Simulation summary

defect chalcopyrite ZnGa2Te4 in I-4, Ga on Zn's site
functional: r²SCAN+rVV10 with HSE06 band edges
relaxation energy for hole capture in charge state -1: 0.35 eV
mean phonon energy of the q → q + 1 hole-capture transition with q = -1: 12 meV
S (Huang–Rhys, lower bound) for h⁺ capture at q = -1: 28.7

BaPd2S4 in P21/m, Pd vacancy, site 2e at 0.52 0.25 0.01
functional: r²SCAN with HSE06 band edges
remark: further charges may be stable
Franck–Condon relaxation energy on electron trapping by the 0 charge state: 0.18 eV
average phonon energy for electron capture in charge state 0: 19 meV
lower-bound estimate of the Huang–Rhys parameter S for electron trapping in charge state 0: 9.7
spectral width of the emission at T = 300 K (e⁻ capture, initial q = 0): 0.23 eV